Cu2ZnGeS4 (space group P1) by PBEsol -> cell volume V 291.5 Å³, number of atoms in the cell 16
hexagonal Al7Sb (space group P-6m2, No. 187) by OFR2 -> cell volume V 141.2 Å³, number of atoms in the cell 8
rhombohedral In3RhMg2 (space group R-3m, No. 166) by r2SCAN -> cell volume V (hexagonal axes) 378.8 Å³, number of atoms in the cell 18, volume per atom 21.04 Å³
dhcp palladium by EAM (force field) -> cell volume V 59.10 Å³, number of atoms in the cell 4, volume per atom 14.77 Å³
Hg3S2Te (space group I-4m2) by r2SCAN+D3(BJ) -> cell volume V 342.1 Å³, number of formula units Z 2, volume per atom 28.51 Å³
hexagonal NbPCl (space group P-6m2, No. 187) by PBE+D3(BJ) -> cell volume V (Z = 4) 220.6 Å³
cubic Fe2Ba2O7 (space group Fd-3m, No. 227) by r2SCAN -> cell volume V (Z = 8) 1162 Å³, volume per atom 13.20 Å³
cubic MoWV2 (space group Fm-3m, No. 225) by r2SCAN -> cell volume V 231.7 Å³, number of formula units Z 4
monoclinic Pt2Sn2S3Se5 (space group Pm, No. 6) by optPBE-vdW -> cell volume V (12 atoms) 294.0 Å³, volume per atom 24.50 Å³
tetragonal Li2SiAs2 (space group I-42d, No. 122) by r2SCAN -> cell volume V (20 atoms) 390.6 Å³
wolframite-type scandium orthotantalate by r2SCAN -> cell volume V 140.7 Å³, number of atoms in the cell 12
rhombohedral SnMg2GeO6 (space group R3, No. 146) by PBE -> cell volume V (hexagonal axes) 325.8 Å³, number of formula units Z 3
Ba2ScSbS6 (space group Fm-3m) by LDA -> cell volume V (40 atoms) 941.1 Å³, volume per atom 23.53 Å³
CsLiCdS2 (space group P3m1) by PBEsol -> cell volume V (5 atoms) 126.6 Å³
BaSrPt2Ge6 (space group Amm2) by r2SCAN -> cell volume V 422.9 Å³, number of formula units Z 2
orthorhombic TlTeF5 (space group Pbcm, No. 57) by r2SCAN -> cell volume V 527.8 Å³, number of atoms in the cell 28
monoclinic Bi3Sn2Ag (space group Cc, No. 9) by PET-OMat-S (machine-learned potential) -> cell volume V (Z = 4) 939.1 Å³, volume per atom 39.13 Å³
RhAlCu6 (space group P4/mmm) by PBEsol -> cell volume V 95.74 Å³, number of formula units Z 1, volume per atom 11.97 Å³
Cu2AlGaSe4 (space group I-4) by r2SCAN -> cell volume V 347.5 Å³, number of formula units Z 2
tetragonal Al2AgCo (space group P4/mmm, No. 123) by PBEsol -> cell volume V (Z = 1) 54.47 Å³
rhombohedral AlCu (space group R-3m, No. 166) by PET-OMat-S (machine-learned potential) -> cell volume V (hexagonal axes, 6 atoms) 81.68 Å³
Zr2TiNi (space group P4mm) by PBEsol -> cell volume V (4 atoms) 69.97 Å³
rhombohedral Ga4La3 (space group R-3, No. 148) by r2SCAN -> cell volume V (hexagonal axes, Z = 6) 1080 Å³
tetragonal Al2SiTe (space group I-42d, No. 122) by HSE06+D3 -> cell volume V (16 atoms) 405.4 Å³, volume per atom 25.34 Å³
monoclinic TiMn2S4 (space group C2/m, No. 12) by PET-OMat-S (machine-learned potential) -> cell volume V 226.8 Å³, number of formula units Z 2
Na3Fe3(PO4)4 (space group C2/c) by r2SCAN+U -> cell volume V 1330 Å³, number of atoms in the cell 104, volume per atom 12.79 Å³
triclinic HfScBr4F2 (space group P-1, No. 2) by r2SCAN+rVV10 -> cell volume V 392.6 Å³, number of formula units Z 2
IrNiSi (space group P42/mmc) by PBEsol -> cell volume V 80.66 Å³, number of atoms in the cell 6
ZrTiO4 (space group I41/a) by PBEsol -> cell volume V (24 atoms) 255.1 Å³, volume per atom 10.63 Å³
GaAl2N3 (space group I-4m2) by PET-OMat-S+D3(BJ) (machine-learned potential) -> cell volume V 129.3 Å³, number of formula units Z 2
trigonal Zr2Hf2C (space group P-3m1, No. 164) by r2SCAN+D3(BJ) -> cell volume V (Z = 1) 94.52 Å³
VF3 (space group Fd-3m) by r2SCAN+U -> cell volume V (Z = 16) 1114 Å³